{"compound": "monoclinic hafnium oxide", "system": "strontium-for-hafnium substitution adjacent to an aluminum-for-hafnium substitution (Sr(Hf)–Al(Hf))", "method": "HSE06", "metastable E(2-/3-) - E_VBM [eV]": 1.97, "metastable E_CBM - E(2-/3-) [eV]": 3.72}
{"compound": "monoclinic IGZO", "space_group": "P2/m", "system": "vacant oxygen site adjacent to a nitrogen-for-oxygen substitution (Va(O)–N(O)), ordered alloy phase", "method": "HSE06", "remark": "the host may rearrange around N_O–v_O(+4); N_O–v_O(+4) may not be converged", "metastable E(5+/4+) - E_VBM [eV]": 0.22, "metastable E_CBM - E(5+/4+) [eV]": 2.76, "metastable E(4+/3+) - E_VBM [eV]": 1.05, "metastable E_CBM - E(4+/3+) [eV]": 1.94}